First-principles data

Within r2SCAN shifted to the HSE06 gap, BaMo3O10 (P21/c) is found to have a threshold energy for direct absorption of 1 per micrometer of 3.96 eV, a calculated energy difference ΔE (absorption onset minus band gap) of 0.19 eV, a threshold energy for direct absorption of 10 per micrometer of 4.52 eV, a 589 nm absorption coefficient due to k-conserving transitions of 0.00 per μm and an ideal solar cell efficiency for a 0.5 μm thick absorber with direct absorption only of 0.1 %.
Within r²SCAN, KLi2SbS4 (I-42m) is found to have an electron effective mass m* of 0.80 m₀.
A phosphorus-for-sulfur substitution (next to 1 Cd and 3 Mg) in ordered Mg0.4Cd0.6S0.6Se0.4 (Cm, monoclinic) (1 in every 9 substituted) was studied in r2SCAN+D4, where its total magnetic moment per cell equals 1 μ_B and its highest spin moment of any atom equals 0.450 μ_B.
SrWON2 (Pca21) was studied in r²SCAN, where its n_a equals 2.952, its index of refraction for b-polarized light equals 2.731 and its refractive index n_c (E ∥ c) equals 2.589.
Within r²SCAN, AlBN2 (I-42d, tetragonal) (temperature: 300, grain: 20) is found to have a lattice thermal conductivity κ_L in the c direction at 300 K from the phonon BTE with the r2SCAN functional of 99.38 W m⁻¹ K⁻¹.
ZnNiP4O12 (C2/c) was studied in r2SCAN+U, where its u_rms(Zn) along a at 298 K equals 0.089 Å, its rms displacement of Zn along the b axis at 298 K equals 0.079 Å, its 298 K rms displacement ⟨u_c²⟩^(1/2) of zinc atoms equals 0.090 Å, its u_rms(Ni) along a at 298 K equals 0.076 Å, its rms displacement of Ni along the b axis at 298 K equals 0.074 Å and its 298 K rms displacement ⟨u_c²⟩^(1/2) of nickel atoms equals 0.073 Å.
Within r²SCAN, HfCoPt6 (P4/mmm) is found to have a net spin moment of 0.40 Bohr magnetons per atom.
Ba2PdCu intermetallic (R3m, rhombohedral) was studied in r2SCAN+rVV10, where its real part of the dielectric function at 633 nm equals -0.92 and its dielectric loss factor ε″ at 633 nm wavelength equals 9.7.
Within PBEsol+SOC, FeOsAl4 intermetallic (Pmc2_1, orthorhombic) is found to have a net spin moment of 0.06 Bohr magnetons per atom.
glassy silicon barium oxynitride (Ba/(Si+Ba) = 0.35, N/(N+O) = 0.55) was studied in r2SCAN+rVV10 (remark: a learned potential made the glass), where its density d equals 4.05 g cm⁻³.
Within r2SCAN+rVV10, amorphous Si91C9 at 2.411 g/cm³ (remark: a learned potential made the glass) is found to have a κ_min (Cahill-Pohl, 300 K) of 1.1 W m⁻¹ K⁻¹, a high-temperature minimum thermal conductivity (Cahill model) of 1.4 W m⁻¹ K⁻¹, a compressional wave velocity of 7.95 km s⁻¹ and a transverse acoustic velocity of 4.64 km s⁻¹.
Within r2SCAN+rVV10, copper neptunium chloride (Cu3NpCl8) (P-1, triclinic) is found to have a magnetization of 0.086 T and a spin polarisation P(E_F) of 100 %.
Within r²SCAN, LiCaNb2O6F (I-4m2, tetragonal) is found to have an E_hull of 71 meV/atom, a crystal binding energy relative to isolated atoms of 6.20 eV atom⁻¹ and a ρ_calc of 3.99 g cm⁻³.
CaMg4Au intermetallic (Pmma, orthorhombic) was studied in r²SCAN, where its compression modulus equals 43 GPa.
the tetragonal AgInSe2(110)/tetragonal CdSnAs2(110) interface was studied in HSE (remark: not checked against measurements), where its valence band discontinuity ΔE_v (positive if higher in the film) equals -0.54 eV and its conduction band discontinuity ΔE_c (positive if higher in the film) equals 0.16 eV.
Within r²SCAN, Bi2Te2Se (Immm) is found to have a lowest optical-branch frequency at the BZ center (negative for an imaginary mode) of -52.68 cm⁻¹.
Within r2SCAN+rVV10, C6H6N10O10 (P21/c) is found to have an electron density-of-states effective mass of 12 m₀, a conduction band effective density of states N_c at 300 K of 1e+21 cm⁻³, a CB1–CB2 separation of 0.00 eV, an effective mass of holes of 13 m₀, a m*_DOS,h of 12 m₀ and a valence band effective density of states N_v at 300 K of 1e+21 cm⁻³.
lanthanum yttrium aluminum oxide (La2YAlO) (P4/mmm, tetragonal) was studied in r²SCAN, where its g(E_F) equals 0.69 per eV per atom.
Within LDA, Pd2AgZn intermetallic (P4/mmm, tetragonal) is found to have a lowest optical-branch frequency at the BZ center (negative for an imaginary mode) of 121.5 cm⁻¹.
chalcopyrite cadmium silicon diphosphide was studied in vdW-DF-cx, where its ΔE_f equals -0.19 eV atom⁻¹. Measurements on it find a formation enthalpy of -108.8 kJ/mol.
Sc4Ni2PdIn (R-3m) was studied in r²SCAN, where its mean Bader effective charge Q_B of Sc equals 1.50 e, its mean Bader effective charge Q_B of Ni equals -1.41 e, its mean Bader effective charge Q_B of Pd equals -1.92 e and its mean Bader effective charge Q_B of In equals -1.26 e.
Within r²SCAN, Na2MgIrO4 (P2/m) is found to have a reflectance at a wavelength of 450 nm of 13 %, a reflectance at a wavelength of 550 nm of 17 %, a reflectance at a wavelength of 633 nm of 14 % and a reflectance at a wavelength of 650 nm of 14 %.
Within r²SCAN, Sr3ZnSi2O8 (C2/c, monoclinic) is found to have a ΔE_f of -3.03 eV atom⁻¹.
copper nickel selenide (CuNiSe4) (C2/m, monoclinic) was studied in r²SCAN (remark: elastically unstable), where its 46 component of the elastic stiffness tensor in Voigt notation equals -2.7 GPa.